Calculated properties

Within r²SCAN, harmonic, Sc4Zn3In (space group R-3m) is found to have a highest lattice vibrational frequency from the r2SCAN meta-GGA of 260 cm-1, a minimum r2SCAN phonon frequency at cell-doubling zone-boundary points (negative if imaginary) of 51 cm-1, an upper edge divided by lower edge of the lowest-frequency gap in the r2SCAN phonon spectrum (set to 1 without a gap) of 1, an RMS displacement of Zn along one axis at 0 K (r2SCAN) of 0.05 Å, an average vibrational frequency of Zn (r2SCAN) of 117 cm-1 and a Zn-sublattice mean force constant at the r2SCAN level of 60 N/m.
CaZn₂F₆ (space group P-31m) was studied in r²SCAN, harmonic, where its highest lattice vibrational frequency from the r2SCAN meta-GGA equals 491 cm-1, its minimum r2SCAN phonon frequency at cell-doubling zone-boundary points (negative if imaginary) equals 49 cm-1, its upper edge divided by lower edge of the lowest-frequency gap in the r2SCAN phonon spectrum (set to 1 without a gap) equals 1, its RMS displacement of F along one axis at 0 K (r2SCAN) equals 0.0648 Å, its centroid of the r2SCAN partial phonon DOS of F equals 276.7 cm-1 and its F-sublattice mean force constant at the r2SCAN level equals 101 N/m.
Within r²SCAN, harmonic, pyrite-type ruthenium dioxide is found to have a highest lattice vibrational frequency from the r2SCAN meta-GGA of 638 cm-1, a minimum r2SCAN phonon frequency at cell-doubling zone-boundary points (negative if imaginary) of 152 cm-1, an upper edge divided by lower edge of the lowest-frequency gap in the r2SCAN phonon spectrum (set to 1 without a gap) of 1.08 and a harmonic vibrational heat capacity per unit volume at 298 K calculated with r2SCAN of 3.07 MJ/(m³·K).